Computed values

DFT (r2SCAN) predicts that In₄NiMg [Cmcm] has a states at the Fermi level of 0.34 per eV per atom.
DFT (r2SCAN) predicts that PtNi₂Fe₆ [C2/m] has a magnetisation of 2.02 T and a spin polarisation at Fermi level of -58 %.